Simulation summary

C4H6As10 in P21/c by r2SCAN+D3(BJ) -> average distance from the As site to the atoms in its nearest-neighbour shell 1.889 Å